MoCu$_{4}$ (No. 139) by DFT-r2SCAN => reflectance (450 nm) 56 %, reflectance (550 nm) 63 %, reflectance (633 nm) 68 %, reflectance (650 nm) 67 %
ZrTi2Ni4P4 (Pm) by DFT-r2SCAN => reflectance (450 nm) 48 %, reflectance (550 nm) 50 %, reflectance (633 nm) 50 %, reflectance (650 nm) 50 %
Sc$_{2}$CoPt (No. 123) by DFT-r2SCAN => reflectance (450 nm) 48 %, reflectance (550 nm) 42 %, reflectance (633 nm) 46 %, reflectance (650 nm) 47 %
Pd$_{3}$InO$_{6}$ (No. 65) by DFT-r2SCAN => reflectance (450 nm) 38 %, reflectance (550 nm) 41 %, reflectance (633 nm) 38 %, reflectance (650 nm) 38 %
Ru$_{3}$Rh$_{3}$Pt (No. 176) by DFT-r2SCAN => reflectance (450 nm) 72 %, reflectance (550 nm) 74 %, reflectance (633 nm) 72 %, reflectance (650 nm) 72 %
Rh$_{6}$Al$_{5}$Si (No. 71) by DFT-r2SCAN => reflectance (450 nm) 40 %, reflectance (550 nm) 43 %, reflectance (633 nm) 48 %, reflectance (650 nm) 49 %
Hf$_{6}$Sn$_{2}$As (No. 189) by DFT-r2SCAN => reflectance (450 nm) 44 %, reflectance (550 nm) 61 %, reflectance (633 nm) 55 %, reflectance (650 nm) 55 %
La2CoGe (P21/m) by DFT-r2SCAN => reflectance (450 nm) 49 %, reflectance (550 nm) 47 %, reflectance (633 nm) 49 %, reflectance (650 nm) 49 %